CrO₅Ti [Cc]; r2SCAN; volume 13.5 Å³/atom
Ag2TeSe [Cm]; r2SCAN+rVV10; electrons per atom (filled shells, Se 4p) 4.6; band centre from the Fermi level (filled shells, Se 4p) -3.59 eV